Calculated properties

PBEsol predicts that YOsGe3 in I4mm has a cell volume V of 188.6 Å³, a number of atoms in the cell of 10 and a volume per atom of 18.86 Å³.